First-principles data

| Crystal | Space group | Case | expt. | Method | Remark | Result |
|---|---|---|---|---|---|---|
| rhombohedral RbICl2 | R-3m, #166 | constrained to the CsICl2 lattice | - | r2SCAN | - | ⟨dNN⟩ 2.836 Å; average distance from the Rb site to its 8 nearest neighbors 3.685 Å |
| PtS-type PtO | - | - | density = 14.1 g/cm³ | HSE06 | - | theoretical Eg^dir 1.09 eV; mass per unit volume 13.76 g/cm3; energy above the convex hull of competing phases 10 meV atom⁻¹ |
| tetragonal Co4NaS4 | I4/m, #87 | double counting: fixed, kelvin: 600 | - | PBEsol+DMFT at 600 K with a fixed double counting | - | DMFT magnetic-ion character of the band-edge states (lesser of the two edge values, 0 if there is no gap or a broad band defines it) 0.0 % |
| tetragonal Bi2LuO4Cl | P4/mmm, #123 | - | - | PET-OMAD-S (machine-learned potential) | without LO-TO splitting | highest-frequency Γ mode without LO–TO splitting 500 cm-1 |
| orthorhombic Al4Y2La | Immm, #71 | - | - | r2SCAN | - | mass per unit volume 3.92 g/cm3; energy above the convex hull of competing phases 43 meV atom⁻¹; cohesive energy 4.27 eV per atom; total DOS at the Fermi energy 0.62 per eV per atom |
| Zn2SeTe | P-4m2 | -3.6% biaxial strain in the (001) plane | - | PBEsol | - | transverse sound velocity vt of the polycrystalline aggregate 2.087 km/s; elastic-constant Debye temperature TD 240.7 K |
| Zr2Ti2CN3 | R-3m | +1.5% biaxial strain in the (0001) plane | - | WC | - | theoretical energy gap 0.00 eV |
| Pa2VO6 | P42/mnm | - | - | r²SCAN+rVV10 | the magnetic order is undecided | largest local moment 2.11 Bohr magnetons; saturation magnetic polarisation Js 0.00 T; energy by which FM order is favored over the best competing order 0.0 meV per magnetic atom |
| B4Sb3P | P-43m | - | - | PET-OMAD-S (machine-learned potential) | - | VRH shear modulus G 72.30 GPa; Young's modulus E in the Hill approximation 179.4 GPa; highest zone-center phonon frequency of the computed cell 661.7 cm-1; formation energy referenced to the F-43m phases of BP and BSb 77.08 meV atom⁻¹; isotropic Poisson ratio (VRH) 0.240; estimated Vickers hardness (empirical correlation) 10.92 GPa |
| In4AsN3 | P-43m | - | - | PBEsol | - | isotropic aggregate VP 4.817 km/s; transverse sound velocity vt of the polycrystalline aggregate 2.357 km/s; elastic-constant Debye temperature TD 299.6 K |
| ZB GaAs | - | (001) biaxial strain, ε = +1.5% | unstrained GaAs (F-43m): band gap = 1.42 eV (298 K, direct) | mBJ | - | theoretical smallest valence-to-conduction band gap at the same k-point 1.313 eV |
| monoclinic Mn2O5S | C2/m, #12 | double counting: following, kelvin: 600 | - | PBEsol+DMFT at 600 K | - | DMFT magnetic-ion character of the band-edge states (lesser of the two edge values, 0 if there is no gap or a broad band defines it) 0.0 % |
| monoclinic WTaSe4 | C2/m, #12 | 2D sheet, 1-layer slab | - | PBE+D3(BJ) | - | cleavage energy Ecl 0.60 J/m^2 |
| orthorhombic Y2LuO3Cl3 | Pmmn, #59 | - | - | HSE06 | - | theoretical energy gap 6.05 eV |
| PdSeCl | P-1 | - | - | HSE06 | - | theoretical energy gap 1.71 eV |
| AlB2-type VB2 | P6/mmm, #191 | - | - | optB86b-vdW | - | density of states within about 0.2 eV of the Fermi energy 0.410 states/eV per atom; Fermi velocity averaged over the Fermi surface 4.843 10⁵ m/s; intraband plasma frequency ωp (isotropic average) 5.972 eV; in-plane Drude plasma frequency 5.666 eV; c-axis Drude plasma frequency 6.540 eV; product of resistivity and electron mean free path, averaged over directions 7.218 10⁻¹⁶ Ω m² |